First-principles data

- Mn$_2$GeSe$_4$ [I$\bar{4}$2m]: r²SCAN (remark: not the ground state) lattice parameter a 6.011 angstrom, lattice parameter c 10.43 angstrom, calculated density 4.394 g/cm³, average nearest-neighbor distance ⟨d$_{NN}$⟩ 2.422 angstrom, shortest interatomic distance 2.371 angstrom [experiment: Mn2GeSe4 (orthorhombic): density 5.062 g/cm³ (X-ray density from lattice parameters)]
- MgAl2O4 spinel [Fd-3m]: HSE lattice parameter a 8.079 angstrom [experiment: a = 8.102 Å (spinel)]
- PdNiPtSi$_2$ [Pmc2$_1$], -1.2% biaxial strain in the (100) plane: r²SCAN lattice parameter a 2.951 angstrom, lattice constant b 6.751 angstrom, lattice parameter c 6.607 angstrom, calculated density 10.51 g/cm³, average nearest-neighbor distance ⟨d$_{NN}$⟩ 2.402 angstrom, distance from silicon to the closest atom in its first coordination shell 2.385 angstrom
- MgZnHfO$_4$ [Imma], phosphorus replacing oxygen (next to 2 Hf, 1 Mg and 1 Zn), 1 in 16: r²SCAN lattice parameter a 6.110 angstrom, lattice constant b 6.347 angstrom, lattice parameter c 8.812 angstrom, doped-site bond distance d$_{avg}$, averaged over the 4 nearest neighbours 2.453 angstrom, relative change in mean atomic volume 5.020 %